DFT results

When ordered WSe1.5S0.5 (space group P-6m2) is calculated with r²SCAN+rVV10 and r²SCAN, the hole Fröhlich coupling constant is 0.014, the binding energy of the hole polaron is 0.46 meV and the hole effective mass including the polaron correction is 0.77 m_0.
When NbSbF10 (space group P-1) is calculated with r²SCAN+rVV10 and r²SCAN, the hole Fröhlich coupling constant is 21.1 and the effective LO phonon energy ħω_LO is 39 meV.
When Zn(N3)2 (space group C2) is calculated with r2SCAN, the hole Fröhlich coupling constant is 4.73, the binding energy of the hole polaron is 163 meV, the hole effective mass including the polaron correction is 6.4 m_0 and the effective LO phonon energy ħω_LO is 33 meV.